Simulation summary

Q: What does r2SCAN give for Ti$_{3}$CrAg$_{3}$S$_{8}$ [R$\bar{3}$m, rhombohedral]?
A: The E$_{hull}$ is 78 meV/atom, the E$_{coh}$ per atom is 4.34 eV atom⁻¹, the D(E$_{F}$) is 0.21 per eV per atom, the unrenormalized Sommerfeld coefficient γ$_{0}$ is 7.5 mJ/(mol K²) and the D$_{calc}$ is 4.61 g cm⁻³.

Q: What does r2SCAN give for Mg8Ag2In [C2/m]?
A: The E$_{hull}$ is 79 meV/atom, the E$_{coh}$ per atom is 2.04 eV atom⁻¹, the D(E$_{F}$) is 0.36 per eV per atom, the unrenormalized Sommerfeld coefficient γ$_{0}$ is 9.3 mJ/(mol K²) and the D$_{calc}$ is 3.60 g cm⁻³.

Q: What does r2SCAN give for NiMoZr$_{4}$ [F$\bar{4}$3m, cubic]?
A: The E$_{hull}$ is 0.0 meV/atom, the E$_{coh}$ per atom is 5.70 eV atom⁻¹, the D(E$_{F}$) is 0.80 per eV per atom, the unrenormalized Sommerfeld coefficient γ$_{0}$ is 11.28 mJ/(mol K²) and the D$_{calc}$ is 7.23 g cm⁻³.

Q: What does r2SCAN give for In$_{6}$AuBa [P4/mmm, tetragonal]?
A: The E$_{hull}$ is 8 meV/atom, the E$_{coh}$ per atom is 2.91 eV atom⁻¹, the D(E$_{F}$) is 0.30 per eV per atom, the unrenormalized Sommerfeld coefficient γ$_{0}$ is 5.60 mJ/(mol K²), the D$_{calc}$ is 7.72 g cm⁻³ and the DFT+SOC formation energy is -0.437 eV atom⁻¹.

Q: What does r2SCAN give for Al$_{2}$Pd$_{5}$Sc [I4/mmm, tetragonal]?
A: The E$_{hull}$ is 0.0 meV/atom, the E$_{coh}$ per atom is 4.91 eV atom⁻¹, the D(E$_{F}$) is 0.23 per eV per atom, the unrenormalized Sommerfeld coefficient γ$_{0}$ is 4.32 mJ/(mol K²) and the D$_{calc}$ is 8.77 g cm⁻³.

Task: estimate the r2SCAN result for Zn$_{3}$Mo [P6$_{3}$/mmc, hexagonal].
Answer: E$_{hull}$ 60 meV/atom, E$_{coh}$ per atom 2.53 eV atom⁻¹, D(E$_{F}$) 0.16 per eV per atom, unrenormalized Sommerfeld coefficient γ$_{0}$ 1.48 mJ/(mol K²) and D$_{calc}$ 8.64 g cm⁻³

Q: What does r2SCAN give for Fe$_{5}$Ge$_{3}$ [Cmcm, orthorhombic]?
A: The E$_{hull}$ is 120 meV/atom, the E$_{coh}$ per atom is 4.31 eV atom⁻¹, the D(E$_{F}$) is 0.53 per eV per atom, the unrenormalized Sommerfeld coefficient γ$_{0}$ is 10.00 mJ/(mol K²) and the D$_{calc}$ is 8.07 g cm⁻³.

Task: estimate the r2SCAN result for SrAu4Sn [F-43m].
Answer: E$_{hull}$ 92 meV/atom, E$_{coh}$ per atom 3.53 eV atom⁻¹, D(E$_{F}$) 0.20 per eV per atom, unrenormalized Sommerfeld coefficient γ$_{0}$ 2.88 mJ/(mol K²), D$_{calc}$ 12.81 g cm⁻³ and DFT+SOC formation energy -0.401 eV atom⁻¹

Task: estimate the r2SCAN result for TaWPd6 [Pmm2].
Answer: E$_{hull}$ 75 meV/atom, E$_{coh}$ per atom 5.31 eV atom⁻¹, D(E$_{F}$) 0.54 per eV per atom, unrenormalized Sommerfeld coefficient γ$_{0}$ 10.16 mJ/(mol K²), D$_{calc}$ 13.88 g cm⁻³ and DFT+SOC formation energy -0.245 eV atom⁻¹

Q: What does r2SCAN give for PdYP [P6$_{3}$/mmc, hexagonal]?
A: The E$_{hull}$ is 6 meV/atom, the E$_{coh}$ per atom is 5.25 eV atom⁻¹, the D(E$_{F}$) is 0.33 per eV per atom, the unrenormalized Sommerfeld coefficient γ$_{0}$ is 2.34 mJ/(mol K²) and the D$_{calc}$ is 6.66 g cm⁻³.

Task: estimate the r2SCAN+rVV10 result for Bi$_{4}$AuPd$_{2}$ [R$\bar{3}$m, rhombohedral].
Answer: E$_{hull}$ 16 meV/atom, E$_{coh}$ per atom 3.45 eV atom⁻¹, D(E$_{F}$) 0.36 per eV per atom, unrenormalized Sommerfeld coefficient γ$_{0}$ 5.95 mJ/(mol K²), D$_{calc}$ 11.99 g cm⁻³ and DFT+SOC formation energy -0.124 eV atom⁻¹

Q: What does r2SCAN+rVV10 give for Cu$_{3}$La$_{4}$Sb$_{8}$ [I$\bar{4}$2m, tetragonal]?
A: The E$_{hull}$ is 0.0 meV/atom, the E$_{coh}$ per atom is 4.33 eV atom⁻¹, the D(E$_{F}$) is 0.34 per eV per atom, the unrenormalized Sommerfeld coefficient γ$_{0}$ is 12.2 mJ/(mol K²), the D$_{calc}$ is 7.29 g cm⁻³ and the DFT+SOC formation energy is -0.890 eV atom⁻¹.

Task: estimate the r2SCAN result for InAuTiMg [P4mm, tetragonal].
Answer: E$_{hull}$ 73 meV/atom, E$_{coh}$ per atom 3.42 eV atom⁻¹, D(E$_{F}$) 0.37 per eV per atom, unrenormalized Sommerfeld coefficient γ$_{0}$ 3.48 mJ/(mol K²), D$_{calc}$ 8.36 g cm⁻³ and DFT+SOC formation energy -0.378 eV atom⁻¹

Q: What does r2SCAN give for Sc4GaC2As [P-6m2]?
A: The E$_{hull}$ is 105 meV/atom, the E$_{coh}$ per atom is 5.43 eV atom⁻¹, the D(E$_{F}$) is 0.25 per eV per atom, the unrenormalized Sommerfeld coefficient γ$_{0}$ is 4.80 mJ/(mol K²) and the D$_{calc}$ is 4.32 g cm⁻³.

Q: What does r2SCAN give for PtIr$_{3}$La$_{2}$As$_{4}$ [P$\bar{4}$m2, tetragonal]?
A: The E$_{hull}$ is 60 meV/atom, the E$_{coh}$ per atom is 5.56 eV atom⁻¹, the D(E$_{F}$) is 0.46 per eV per atom, the unrenormalized Sommerfeld coefficient γ$_{0}$ is 10.9 mJ/(mol K²), the D$_{calc}$ is 11.79 g cm⁻³ and the DFT+SOC formation energy is -0.901 eV atom⁻¹.

Q: What does r2SCAN give for Ru$_{2}$RbO$_{8}$ [R$\bar{3}$m, rhombohedral]?
A: The E$_{hull}$ is 42 meV/atom, the E$_{coh}$ per atom is 4.24 eV atom⁻¹, the D(E$_{F}$) is 0.55 per eV per atom, the unrenormalized Sommerfeld coefficient γ$_{0}$ is 14.3 mJ/(mol K²) and the D$_{calc}$ is 3.61 g cm⁻³.

Q: What does r2SCAN give for Ba2CaCu2 [P4/mbm]?
A: The E$_{hull}$ is 106 meV/atom, the E$_{coh}$ per atom is 2.75 eV atom⁻¹, the D(E$_{F}$) is 0.58 per eV per atom, the unrenormalized Sommerfeld coefficient γ$_{0}$ is 6.85 mJ/(mol K²) and the D$_{calc}$ is 4.36 g cm⁻³.

Task: estimate the r2SCAN result for CrMo$_{4}$V$_{5}$ [P4/mmm, tetragonal].
Answer: E$_{hull}$ 28 meV/atom, E$_{coh}$ per atom 5.02 eV atom⁻¹, D(E$_{F}$) 0.75 per eV per atom, unrenormalized Sommerfeld coefficient γ$_{0}$ 17.7 mJ/(mol K²) and D$_{calc}$ 8.18 g cm⁻³

Task: estimate the r2SCAN result for Zr5Mn4Ga [Pmmm].
Answer: E$_{hull}$ 132 meV/atom, E$_{coh}$ per atom 4.55 eV atom⁻¹, D(E$_{F}$) 0.71 per eV per atom, unrenormalized Sommerfeld coefficient γ$_{0}$ 16.8 mJ/(mol K²) and D$_{calc}$ 6.58 g cm⁻³

Task: estimate the r2SCAN result for ordered SrPt$_{2}$Sn$_{0.5}$Ge$_{1.5}$ [P$\bar{4}$m2, tetragonal].
Answer: E$_{hull}$ 26 meV/atom, E$_{coh}$ per atom 4.95 eV atom⁻¹, D(E$_{F}$) 0.41 per eV per atom, unrenormalized Sommerfeld coefficient γ$_{0}$ 4.85 mJ/(mol K²), D$_{calc}$ 10.46 g cm⁻³ and DFT+SOC formation energy -0.808 eV atom⁻¹

Q: What does r2SCAN+rVV10 give for NiTa$_{2}$Te$_{5}$ [Cmcm, orthorhombic]?
A: The E$_{hull}$ is 0.0 meV/atom, the E$_{coh}$ per atom is 4.67 eV atom⁻¹, the D(E$_{F}$) is 0.22 per eV per atom, the unrenormalized Sommerfeld coefficient γ$_{0}$ is 4.08 mJ/(mol K²), the D$_{calc}$ is 8.18 g cm⁻³ and the DFT+SOC formation energy is -0.400 eV atom⁻¹.

Q: What does r2SCAN give for Ga$_{2}$NiLa$_{2}$ [C2/m, monoclinic]?
A: The E$_{hull}$ is 70 meV/atom, the E$_{coh}$ per atom is 4.21 eV atom⁻¹, the D(E$_{F}$) is 0.76 per eV per atom, the unrenormalized Sommerfeld coefficient γ$_{0}$ is 9.00 mJ/(mol K²) and the D$_{calc}$ is 6.59 g cm⁻³.

Task: estimate the r2SCAN result for Ga$_{2}$Pd$_{2}$MgSr [P$\bar{3}$m1, trigonal].
Answer: E$_{hull}$ 6 meV/atom, E$_{coh}$ per atom 3.60 eV atom⁻¹, D(E$_{F}$) 0.47 per eV per atom, unrenormalized Sommerfeld coefficient γ$_{0}$ 6.60 mJ/(mol K²) and D$_{calc}$ 6.28 g cm⁻³

Task: estimate the r2SCAN result for ScY$_{3}$La$_{2}$ [C2/c, monoclinic].
Answer: E$_{hull}$ 94 meV/atom, E$_{coh}$ per atom 3.95 eV atom⁻¹, D(E$_{F}$) 1.14 per eV per atom, unrenormalized Sommerfeld coefficient γ$_{0}$ 16.14 mJ/(mol K²) and D$_{calc}$ 4.86 g cm⁻³

Task: estimate the r2SCAN result for Cu$_{2}$SrSi$_{2}$ [I4/mmm, tetragonal].
Answer: E$_{hull}$ 16 meV/atom, E$_{coh}$ per atom 4.16 eV atom⁻¹, D(E$_{F}$) 0.31 per eV per atom, unrenormalized Sommerfeld coefficient γ$_{0}$ 3.60 mJ/(mol K²) and D$_{calc}$ 5.21 g cm⁻³

Q: What does r2SCAN give for ordered Ni$_{3}$Sn$_{0.75}$Ge$_{0.25}$ [P4/mmm, tetragonal]?
A: The E$_{hull}$ is 9 meV/atom, the E$_{coh}$ per atom is 4.50 eV atom⁻¹, the D(E$_{F}$) is 0.43 per eV per atom, the unrenormalized Sommerfeld coefficient γ$_{0}$ is 4.04 mJ/(mol K²), the D$_{calc}$ is 9.67 g cm⁻³ and the DFT+SOC formation energy is -0.153 eV atom⁻¹.

Q: What does r2SCAN give for HfMn10Si2 [Cmcm]?
A: The E$_{hull}$ is 86 meV/atom, the E$_{coh}$ per atom is 3.86 eV atom⁻¹, the D(E$_{F}$) is 0.58 per eV per atom, the unrenormalized Sommerfeld coefficient γ$_{0}$ is 17.9 mJ/(mol K²), the D$_{calc}$ is 7.24 g cm⁻³ and the DFT+SOC formation energy is -0.168 eV atom⁻¹.

Q: What does r2SCAN give for SmCo9Si2 [No. 141]?
A: The E$_{hull}$ is 96 meV/atom, the D(E$_{F}$) is 0.70 per eV per atom, the unrenormalized Sommerfeld coefficient γ$_{0}$ is 19.8 mJ/(mol K²), the D$_{calc}$ is 8.25 g cm⁻³ and the M$_{tot}$ (excl. 4f) is 12.79 μB per formula unit.

Task: estimate the r2SCAN result for Mg3RhIr2Ga3 [P-62m].
Answer: E$_{hull}$ 64 meV/atom, E$_{coh}$ per atom 4.22 eV atom⁻¹, D(E$_{F}$) 0.37 per eV per atom, unrenormalized Sommerfeld coefficient γ$_{0}$ 7.92 mJ/(mol K²), D$_{calc}$ 9.18 g cm⁻³ and DFT+SOC formation energy -0.503 eV atom⁻¹

Task: estimate the r2SCAN result for CoScSi$_{2}$ [Cmcm, orthorhombic].
Answer: E$_{hull}$ 34 meV/atom, E$_{coh}$ per atom 5.21 eV atom⁻¹, D(E$_{F}$) 0.23 per eV per atom, unrenormalized Sommerfeld coefficient γ$_{0}$ 2.20 mJ/(mol K²) and D$_{calc}$ 4.85 g cm⁻³

Q: What does r2SCAN give for CuGePS [R3m, rhombohedral]?
A: The E$_{hull}$ is 0.0 meV/atom, the E$_{coh}$ per atom is 3.82 eV atom⁻¹, the D(E$_{F}$) is 0.02 per eV per atom, the unrenormalized Sommerfeld coefficient γ$_{0}$ is 0.20 mJ/(mol K²) and the D$_{calc}$ is 4.42 g cm⁻³.

Q: What does r2SCAN give for Zn$_{5}$Ir$_{7}$B$_{3}$ [Pmma, orthorhombic]?
A: The E$_{hull}$ is 0.0 meV/atom, the E$_{coh}$ per atom is 5.37 eV atom⁻¹, the D(E$_{F}$) is 0.26 per eV per atom, the unrenormalized Sommerfeld coefficient γ$_{0}$ is 9.3 mJ/(mol K²), the D$_{calc}$ is 15.17 g cm⁻³ and the DFT+SOC formation energy is -0.297 eV atom⁻¹.